First-principles data

formula	symmetry	functional	nearest neighbours (V–Br) [Å]	nearest neighbours (Ag–Br) [Å]	nearest neighbours (Cs–Br) [Å]
cubic Cs₂AgVBr₆	Fm3̄m, No. 225	r2SCAN+U+rVV10	2.56	2.81	3.80